When In₂Mg₃Ru₂ (space group R3̄m) is calculated with MACE-MPA-0 (machine-learned potential), the minimum optical phonon frequency ω_min at the Γ point (imaginary modes negative) is 77.65 cm^-1. We ran DFT-r2SCAN on CsCl-type LiAg (space group Pm-3m) and found that its reflectivity for light of wavelength 450 nm is 87 %, its reflectivity for light of wavelength 550 nm is 90 %, its reflectivity for light of wavelength 633 nm is 90 % and its reflectivity for light of wavelength 650 nm is 90 %. We ran DFT-r2SCAN on Ga₄IrLaRh₂ (space group R3̄m) and found that its DOS at E_F is 0.30 per eV per atom. When As₃Ni₄Sn (space group Imm2) is calculated with DFT-r2SCAN, the Drude plasma energy ħΩ_p is 5.25 eV, the Fermi velocity v_F (rms) is 6.25 ×10⁵ m/s, the bulk resistivity × electron mean free path is 11.7 ×10⁻¹⁶ Ω m², the minimum plasma frequency is 4.65 eV, the largest intraband plasma frequency is 5.69 eV and the best-axis ρλ is 10.3 ×10⁻¹⁶ Ω m².